Computed values

Crystal, Space group, Functional, Remark, E_form [eV atom⁻¹]
NaAgNb₆O₁₆ (sodium silver niobium oxide), "C2, no. 5", GGA-PBEsol, -, -2.5
PtGaF₆ (platinum gallium fluoride), "C2/m, no. 12", vdW-DF3-opt1, doubtful: it includes the strain energy of another functional's geometry, -1.8
Cd₃BeTe₄ (cadmium beryllium telluride), "P4̄3m, no. 215", r²SCAN+rVV10, -, -0.5
Li8Cr3Si6F6, I4/mmm, r²SCAN, -, -1.7
CeTiGe (cerium titanium germanide), "I4/mmm, no. 139", r²SCAN, -, -0.7
SrCuGe₂ (strontium copper germanide), "Cmcm, no. 63", r²SCAN, -, -0.5
LiCa₂AlSe₄ (lithium calcium aluminum selenide), "I4̄, no. 82", PET-MAD-S 1.6 (machine-learned potential), -, -1.6
FeMg₃O₈Si₂, "Pmc2₁, no. 26", r²SCAN+U, -, -2.9
Tl₂CaO₄ (thallium calcium oxide), "Cmcm, no. 63", r²SCAN, -, -1.5
Cu₃P₁₁ (copper phosphide), "Cm, no. 8", r²SCAN, -, -0.1
S₃Sn₄Te, "Pm, no. 6", optB86b-vdW, -, -0.4
CoSi₄ (cobalt silicide), "P3₁21, no. 152", r²SCAN, -, -0.1
BaPt₂Zn₃ intermetallic, "Cmcm, no. 63", r²SCAN, -, -0.7
In2Sc3Ga2N7, I4mm, r²SCAN, -, -0.9
CoSbS, P213, r²SCAN+rVV10, -, -0.4
FrLi₂Cl₃ (francium lithium chloride), "Pbcn, no. 60", r²SCAN+rVV10, -, -2.2